Simulation summary

Compound  Space group  Theory  Remark  Result
Sr2MgCu4Ge3  P-4m2  r2SCAN  -  single-crystal elastic constant C11 137 GPa; single-crystal elastic constant C12 26.5 GPa; single-crystal elastic constant C13 55.4 GPa; single-crystal elastic constant C33 109 GPa; single-crystal elastic constant C44 40.2 GPa; single-crystal elastic constant C66 32.6 GPa
Al₆Ti₂Si  C2/m  r2SCAN  -  single-crystal elastic constant C11 180 GPa; single-crystal elastic constant C12 47.4 GPa; single-crystal elastic constant C13 73.5 GPa; single-crystal elastic constant C22 208 GPa; single-crystal elastic constant C23 97.5 GPa; single-crystal elastic constant C33 172 GPa
Bi₂SrO₄  C2/m  r²SCAN+rVV10  -  single-crystal elastic constant C11 52.0 GPa; single-crystal elastic constant C12 17.6 GPa; single-crystal elastic constant C13 15.2 GPa; single-crystal elastic constant C22 135 GPa; single-crystal elastic constant C23 19.0 GPa; single-crystal elastic constant C33 40.8 GPa
Li₃SbS₃  Pna2₁  r2SCAN  -  single-crystal elastic constant C44 15.6 GPa; single-crystal elastic constant C55 19.7 GPa; single-crystal elastic constant C66 13.7 GPa
Aurivillius-phase NbBi₂O₅F  Pca2₁  r2SCAN  -  single-crystal elastic constant C44 40.0 GPa; single-crystal elastic constant C55 44.1 GPa; single-crystal elastic constant C66 53.8 GPa
GaCrRu₂  P4/mmm  r2SCAN  -  single-crystal elastic constant C11 380 GPa; single-crystal elastic constant C12 165 GPa; single-crystal elastic constant C13 168 GPa; single-crystal elastic constant C33 380 GPa; single-crystal elastic constant C44 154 GPa; single-crystal elastic constant C66 156 GPa
Rb₂BiI₅O₁₅  Aem2  r2SCAN  -  single-crystal elastic constant C44 19.0 GPa; single-crystal elastic constant C55 6.0 GPa; single-crystal elastic constant C66 22.4 GPa
GaInZnSc  Pmmm  r2SCAN  -  single-crystal elastic constant C44 59.8 GPa; single-crystal elastic constant C55 58.2 GPa; single-crystal elastic constant C66 55.7 GPa
InPtGe  C2/m  r2SCAN  -  single-crystal elastic constant C46 12.5 GPa
LaCaNS  R3m  r2SCAN  -  single-crystal elastic constant C11 136 GPa; single-crystal elastic constant C12 71.6 GPa; single-crystal elastic constant C13 49.4 GPa; single-crystal elastic constant C33 146 GPa; single-crystal elastic constant C44 46.9 GPa; single-crystal elastic constant C14 -8.1 GPa
AgPd₆Ta  P4/mmm  r2SCAN  -  single-crystal elastic constant C11 231 GPa; single-crystal elastic constant C12 170 GPa; single-crystal elastic constant C13 151 GPa; single-crystal elastic constant C33 231 GPa; single-crystal elastic constant C44 89.8 GPa; single-crystal elastic constant C66 103 GPa
SnPtSe₄  C2/m  r²SCAN+rVV10  -  single-crystal elastic constant C11 40.0 GPa; single-crystal elastic constant C12 19.9 GPa; single-crystal elastic constant C13 19.4 GPa; single-crystal elastic constant C22 140 GPa; single-crystal elastic constant C23 36.6 GPa; single-crystal elastic constant C33 131 GPa
AgSbH₂Cl₈  C2/m  r²SCAN+rVV10  -  single-crystal elastic constant C11 16.9 GPa; single-crystal elastic constant C12 10.3 GPa; single-crystal elastic constant C13 9.2 GPa; single-crystal elastic constant C22 14.0 GPa; single-crystal elastic constant C23 6.4 GPa; single-crystal elastic constant C33 43.4 GPa
NbHfCrO₆  P4₂nm  r²SCAN+U  -  single-crystal elastic constant C11 284 GPa; single-crystal elastic constant C12 197 GPa; single-crystal elastic constant C13 155 GPa; single-crystal elastic constant C33 462 GPa; single-crystal elastic constant C44 109 GPa; single-crystal elastic constant C66 218 GPa
TiZr₂Te₆  C2/m  r²SCAN+rVV10  -  single-crystal elastic constant C11 36.9 GPa; single-crystal elastic constant C12 17.4 GPa; single-crystal elastic constant C13 15.0 GPa; single-crystal elastic constant C22 77.0 GPa; single-crystal elastic constant C23 11.8 GPa; single-crystal elastic constant C33 69.7 GPa
ZnCu₄Y₅  P4/mmm  r2SCAN  -  single-crystal elastic constant C11 119 GPa; single-crystal elastic constant C12 50.0 GPa; single-crystal elastic constant C13 51.0 GPa; single-crystal elastic constant C33 114 GPa; single-crystal elastic constant C44 38.5 GPa; single-crystal elastic constant C66 39.8 GPa
FeSrF₅  C2/c  r²SCAN+U  -  single-crystal elastic constant C11 154 GPa; single-crystal elastic constant C12 22.0 GPa; single-crystal elastic constant C13 52.8 GPa; single-crystal elastic constant C22 117 GPa; single-crystal elastic constant C23 49.6 GPa; single-crystal elastic constant C33 101 GPa
Cr₂Ga₃Y₃O₁₂  Ia3̄d  r²SCAN+U  -  single-crystal elastic constant C11 294 GPa; single-crystal elastic constant C12 118 GPa; single-crystal elastic constant C44 89.4 GPa
PS  P2₁/c  r²SCAN+rVV10  -  single-crystal elastic constant C46 -0.6 GPa
VZnF₅  C2/c  r²SCAN+U  elastically unstable  single-crystal elastic constant C46 12.3 GPa
PdRhBa₂Ge  P4/nmm  r2SCAN  -  single-crystal elastic constant C11 82.3 GPa; single-crystal elastic constant C12 35.1 GPa; single-crystal elastic constant C13 24.6 GPa; single-crystal elastic constant C33 49.1 GPa; single-crystal elastic constant C44 7.8 GPa; single-crystal elastic constant C66 38.2 GPa
BiCa₃O₆  R3̄  r2SCAN  -  single-crystal elastic constant C15 -9.7 GPa
Zn₂Cu₂MgLa  P3̄m1  r2SCAN  elastically unstable  single-crystal elastic constant C11 131 GPa; single-crystal elastic constant C12 54.7 GPa; single-crystal elastic constant C13 53.1 GPa; single-crystal elastic constant C33 96.2 GPa; single-crystal elastic constant C44 -4.1 GPa; single-crystal elastic constant C14 4.7 GPa
Y₂CO  R3̄m  r2SCAN  -  single-crystal elastic constant C11 286 GPa; single-crystal elastic constant C12 71.6 GPa; single-crystal elastic constant C13 69.1 GPa; single-crystal elastic constant C33 256 GPa; single-crystal elastic constant C44 92.7 GPa; single-crystal elastic constant C14 -8.6 GPa